| Crystal | Space group | Case | Functional | Result |
|---|---|---|---|---|
| In3GaAl2N6 | P3m1, no. 156 | -2.4% biaxial strain in the (0001) plane | DFT-PBEsol | frequency of the lowest Γ-point optical mode (negative values denote imaginary frequencies) 49.85 cm^-1 |
| Y2VO4(AsO4) | I-4m2, no. 119 | at 300 K | DFT-r2SCAN | κ_L along a in a single 100 nm grain 5.6 W/m·K; κ_L ∥ b (within one 100 nm grain) 5.6 W/m·K; lattice thermal conductivity κ_L of an individual 100 nm crystallite along the c axis 8.2 W/m·K |
| Cs3Bi2Br9 perovskite | - | - | r2SCAN+rVV10 shifted to the HSE06 gap | E_onset (direct absorption, α = 1/μm) 3.19 eV; computed onset–gap separation (E_onset − E_gap) 0.07 eV; E_onset (direct absorption, α = 10/μm) 3.51 eV; linear absorption coefficient (direct transitions, 589 nm) 0.00 per μm; η_max of an ideal 0.5 μm thick solar cell (direct transitions only) 2.7 % |
| CeNi | Cmcm, no. 63 | - | DFT-r2SCAN | ε_2 at 0.5 eV excluding the intraband (Drude) term 51; ε_2 at 0.75 eV excluding the intraband (Drude) term 45; ε_2 at 1 eV excluding the intraband (Drude) term 31; ε_2 at 1.25 eV excluding the intraband (Drude) term 28; ε_2 at 1.5 eV excluding the intraband (Drude) term 27; ε_2 at 2 eV excluding the intraband (Drude) term 23 |